DFT results

C$_{10}$H$_{12}$Br$_4$CuN$_2$ [C2/c, No. 15]
functional: r²SCAN+rVV10
energy above hull (E$_{hull}$): 173 meV atom⁻¹
atomisation energy per atom: 4.47 eV/atom
calculated density: 2.42 g/cc

YIrP [P6$_3$/mmc, No. 194]
functional: r2SCAN
ħω_p (intraband, unscreened): 5.57 eV
minimum unscreened plasma energy over polarizations: 3.10 eV
lowest plasmon energy ħω_pl: 18.31 eV
Q$_{LSP}$ (−ε′/ε″) at 633 nm: 0.27
solar absorptivity of the opaque material: 44 %